Computed values

crystal & symmetry & theory & remark & result \\
\hline
Mg2Hg2STe3 & Cm & r2SCAN & - & conventional cell volume (16 atoms) 513.1 Å³; volume per atom 32.07 Å³ \\
mercury tin selenide HgSn2Se3 & I4/mmm & PET-OMat-S (machine-learned potential) & - & conventional cell volume 320.4 Å³; number of atoms in the cell 12 \\
Pb2SSe & R-3m & RPBE & - & conventional cell volume (hexagonal axes, 12 atoms) 358.6 Å³ \\
lanthanum praseodymium nitride LaPrN2 & P3m1 & r2SCAN & - & conventional cell volume (4 atoms) 85.24 Å³; volume per atom 21.31 Å³ \\
MoOF4 & C2/c & BEEF-vdW & - & conventional cell volume (Z = 16) 1535 Å³; volume per atom 15.99 Å³ \\
intermetallic GdPdSn & Pnma & r2SCAN & - & conventional cell volume (12 atoms) 269.8 Å³ \\
gold iron oxide AuFeO2 & R-3m & BEEF-vdW & - & conventional cell volume (hexagonal axes) 155.7 Å³; number of formula units Z 3 \\
AlMo5O9 & P-3 & r2SCAN+U & - & conventional cell volume 340.8 Å³; number of atoms in the cell 30 \\
rubidium potassium thorium selenide Rb3KThSe4 & P1 & r2SCAN & - & conventional cell volume 716.5 Å³; number of atoms in the cell 18; volume per atom 39.81 Å³ \\
antifluorite Mg2Si & - & HSE06+D3 & - & conventional cell volume (12 atoms) 242.0 Å³; volume per atom 20.17 Å³ \\
silver aluminum sulfide Ag3Al5S9 & P21 & r2SCAN+rVV10 & - & conventional cell volume (34 atoms) 719.8 Å³ \\
FeCo4ZnGa2 & P4/mmm & r2SCAN & doubtful & conventional cell volume (8 atoms) 92.20 Å³; volume per atom 11.52 Å³ \\
yttrium scandium aluminum nitride YScAl2N4 & R3m & SevenNet-l3i5 (machine-learned potential) & - & conventional cell volume (hexagonal axes, 48 atoms) 514.5 Å³; volume per atom 10.72 Å³ \\
BrI & Cmcm & PET-OMat-S+D3(BJ) (machine-learned potential) & doubtful: it relaxed to a cell whose proportions differ from the given one's by over 8% & conventional cell volume (8 atoms) 290.0 Å³; volume per atom 36.24 Å³ \\
intermetallic Ru7Co & Im-3m & PET-OMat-S (machine-learned potential) & - & conventional cell volume 223.1 Å³; number of formula units Z 2 \\
cesium lead plutonium selenide Cs2PbPuSe4 & P2/m & r2SCAN+rVV10 & - & conventional cell volume 271.8 Å³; number of formula units Z 1 \\